* MgGeO3 in C2/c, temperature: 300: Boltzmann equation in PET-MAD, on a structure that the potential relaxed and DFT didn't share of the lattice thermal conductivity that is tunnelling between modes at 300 K by the Boltzmann equation in a learned potential 3.99 %, share of the heat-carrying phonons' scattering that is by four-phonon collisions at 300 K by the Boltzmann equation in a learned potential 2.8 %, free path beyond which half of the heat is carried at 300 K by the Boltzmann equation in a learned potential 60.8 nm, lattice thermal conductivity along a at 300 K by the Boltzmann equation in a learned potential 10.10 W/(m K), lattice thermal conductivity along b at 300 K by the Boltzmann equation in a learned potential 9.19 W/(m K), lattice thermal conductivity along c at 300 K by the Boltzmann equation in a learned potential 16.99 W/(m K)
* Gd2Si2O7 in P21/c, temperature: 300: Boltzmann equation in PET-OMat, on a structure that the potential relaxed and DFT didn't share of the lattice thermal conductivity that is tunnelling between modes at 300 K by the Boltzmann equation in a learned potential 7.34 %, share of the heat-carrying phonons' scattering that is by four-phonon collisions at 300 K by the Boltzmann equation in a learned potential 10.1 %, free path beyond which half of the heat is carried at 300 K by the Boltzmann equation in a learned potential 26.4 nm, lattice thermal conductivity along a at 300 K by the Boltzmann equation in a learned potential 4.66 W/(m K), lattice thermal conductivity along b at 300 K by the Boltzmann equation in a learned potential 3.32 W/(m K), lattice thermal conductivity along c at 300 K by the Boltzmann equation in a learned potential 4.04 W/(m K)
* zinc-blende GaAs, temperature: 300: Boltzmann equation in PET-MAD, on a structure that the potential relaxed and DFT didn't share of the lattice thermal conductivity that is tunnelling between modes at 300 K by the Boltzmann equation in a learned potential 0.55 %, share of the heat-carrying phonons' scattering that is by four-phonon collisions at 300 K by the Boltzmann equation in a learned potential 12.2 %, free path beyond which half of the heat is carried at 300 K by the Boltzmann equation in a learned potential 142.8 nm, lattice thermal conductivity along a at 300 K by the Boltzmann equation in a learned potential 36.43 W/(m K), lattice thermal conductivity along b at 300 K by the Boltzmann equation in a learned potential 36.43 W/(m K), lattice thermal conductivity along c at 300 K by the Boltzmann equation in a learned potential 36.43 W/(m K); vs measured: thermal conductivity 0.46 W/(cm K) (high resistivity), thermal conductivity 0.46 W/(cm K) (300 K)
* Lu3CrO6 in Ia-3, temperature: 300: Boltzmann equation in PET-OMat, on a structure that the potential relaxed and DFT didn't share of the lattice thermal conductivity that is tunnelling between modes at 300 K by the Boltzmann equation in a learned potential 5.33 %, share of the heat-carrying phonons' scattering that is by four-phonon collisions at 300 K by the Boltzmann equation in a learned potential 2.2 %, free path beyond which half of the heat is carried at 300 K by the Boltzmann equation in a learned potential 104.2 nm, lattice thermal conductivity along a at 300 K by the Boltzmann equation in a learned potential 9.63 W/(m K), lattice thermal conductivity along b at 300 K by the Boltzmann equation in a learned potential 9.63 W/(m K), lattice thermal conductivity along c at 300 K by the Boltzmann equation in a learned potential 9.63 W/(m K)
* YAgTe2 in P3m1, temperature: 300: Boltzmann equation in PET-MAD, on a structure that the potential relaxed and DFT didn't share of the lattice thermal conductivity that is tunnelling between modes at 300 K by the Boltzmann equation in a learned potential 10.56 %, share of the heat-carrying phonons' scattering that is by four-phonon collisions at 300 K by the Boltzmann equation in a learned potential 14.9 %, free path beyond which half of the heat is carried at 300 K by the Boltzmann equation in a learned potential 20.1 nm, lattice thermal conductivity along a at 300 K by the Boltzmann equation in a learned potential 1.23 W/(m K), lattice thermal conductivity along b at 300 K by the Boltzmann equation in a learned potential 1.23 W/(m K), lattice thermal conductivity along c at 300 K by the Boltzmann equation in a learned potential 0.65 W/(m K)